Simulation summary

| formula | space group | case | measured | functional | remark | result |
|---|---|---|---|---|---|---|
| intermetallic WCo2Rh | Amm2, no. 38 | - | - | r2SCAN | - | states at Fermi level with spin-orbit coupling 0.52 per eV per atom; cohesive energy with spin-orbit coupling 5.53 eV/atom |
| zirconium zinc carbide (Zr3ZnC) | Cmmm, no. 65 | - | - | r2SCAN | - | states at the Fermi level 0.54 per eV per atom |
| Cs5Nb2S4Cl9 | Immm, no. 71 | cesium monovacancy, Wyck. 2a, frac. coords. 0 0 0 | - | r2SCAN+rVV10 with HSE06 band edges | further charges may be stable | emission width at 300 K (electron capture at charge 0) 0.41 eV |
| Mg4Zn12Se15S | Cm, no. 8 | - | - | r2SCANh | - | volume 23.3 Å³/atom |
| Sr2BiGaO6 | I4/m | - | - | r2SCAN | - | energy above hull 22 meV/atom; cohesive energy 4.76 eV/atom; density 7.02 g/cm³; formation energy with spin-orbit coupling -2.137 eV/atom |
| intermetallic La3MgIr2 | Ibam, no. 72 | - | - | r2SCAN | - | unscreened plasma energy of free electrons 2.59 eV; least unscreened plasma energy over polarisations 2.16 eV; lowest plasmon 11.99 eV; plasmonic quality −ε1/ε2 at 633 nm 0.27; sunlight absorbed by an opaque piece 47 %; daylight through a 10 nm film 41 % |
| Ba2Ir3PtSb4 | P-4m2 | - | - | r2SCAN | - | volume 23.5 Å³/atom |
| BaPt3Ge2 | C2/m | - | - | r2SCAN | - | reflectance (450 nm) 45 %; reflectance (550 nm) 50 %; reflectance (633 nm) 57 %; reflectance (650 nm) 57 % |
| Al5P2As2Bi | R3m, no. 160 | (0001) plane strained biaxially by -1.5%, remaining dimensions unchanged | - | PBEsol | - | lowest optical phonon at the zone centre (negative if imaginary) 29.84 cm⁻¹ |
| intermetallic Mg2AuAg | P4/mmm, no. 123 | neutral gold monovacancy, simulation box of 32 atoms | - | r2SCAN+D4 | - | density of states within about 0.4 eV of the Fermi level 0.271 states/eV per atom |
| intermetallic Y2PtAg | Amm2, no. 38 | - | - | PET-OMAD-S (machine-learned potential) | - | energy of formation -0.77 eV/atom |
| silver mercury tin selenide (Ag2HgSnSe4) | Pmn2_1, no. 31 | - | - | r2SCAN with spin–orbit coupling | The undoped crystal's own electrons and holes change the coefficient by 10 μV/K or more up to 10¹⁹ per cm³ at 300 K, up to 10²⁰ at 600 K and up to 10²⁰ at 900 K, and the second set's often at heavier doping and lower temperature too. Those values, of which some even have their sign reversed, hang on the gap, and on giving electrons and holes the same relaxation time. r2SCAN usually makes a gap too narrow. HSE06 gives these bands a gap of 0.41 eV | undoped conductivity over relaxation time (a, 300 K) 1.1 ×10¹⁸ per Ω m s; undoped conductivity over relaxation time (a, 600 K) 2.3 ×10¹⁸ per Ω m s; undoped conductivity over relaxation time (a, 900 K) 3.9 ×10¹⁸ per Ω m s; undoped conductivity over relaxation time (b, 300 K) 0.41 ×10¹⁸ per Ω m s; undoped conductivity over relaxation time (b, 600 K) 1.3 ×10¹⁸ per Ω m s; undoped conductivity over relaxation time (b, 900 K) 2.5 ×10¹⁸ per Ω m s |
| Sr7Zr(BO3)6 | R-3, no. 148 | beryllium substituting for boron | - | r2SCAN with HSE06 band edges | - | emission width at 300 K (electron capture at charge 0) 0.77 eV |
| CsCdCmSe3 | Cmcm | - | - | r2SCAN+rVV10 | - | hole mass (along a) 0.57 m_e; hole mass (along b) 2.9 m_e; hole mass (along c) 3.3 m_e |
| SiB4O8 | I-42m | - | - | r2SCAN | - | energy of formation -2.60 eV/atom |
| Sc5Pd4Pt5ZnSn4(01-17) | P3m1, no. 156 | - | - | r2SCAN | - | surface energy 1.30 J/m2 |
| GaSb0.125As0.875–AlP heterointerface, strained to GaAs (001) | - | - | - | HSE06 with spin–orbit coupling | - | electron barrier from the first layer into the second -0.301 eV; hole barrier from the first layer into the second 1.13 eV; calculated first layer's gap 1.06 eV; calculated second layer's gap 1.89 eV |
| Al4AsSb3 | Amm2 | at 2 GPa | - | r2SCAN | - | lowest optical phonon at the zone centre (negative if imaginary) 51.17 cm⁻¹; mean lattice thermal conductivity at 300 K 40.93 W/(m K); mean lattice thermal conductivity at 300 K with a single isotope of each element 41.84 W/(m K) |
| intermetallic Y2CuSn6(111) | Cmmm, no. 65 | - | - | r2SCAN | - | surface energy 0.83 J/m2 |
| rubidium oxide (RbO2) | Immm, no. 71 | - | RbO2 (I4/mmm): density = 3.05 g/cm³ | r2SCAN | - | density 3.31 g/cm³ |
| copper chromium titanium sulfide (CuCrTiS4) | Cm, no. 8 | - | - | r2SCAN shifted to the HSE06 gap | - | calculated onset above band gap 0.01 eV; onset of direct absorption at 10 per μm 1.06 eV; direct absorption at 589 nm 33 per μm; efficiency of an ideal solar cell 0.5 μm thick by direct absorption 18.7 % |
| AlTa3N4 | Pm-3m | - | - | r2SCAN | - | redness a* less yellowness b* -4.9 |
| Ag2HgI4 | I-4 | - | - | GW (G0W0 from r2SCAN) | - | quasiparticle weight at valence top 0.77; quasiparticle weight at conduction bottom 0.80 |
| intermetallic La2RhIn6Sn2 | P4/mmm, no. 123 | - | - | r2SCAN | - | field gradient Vzz (Sn) 18.0 ×10²¹ V/m²; field gradient's asymmetry (Sn) 0.00 |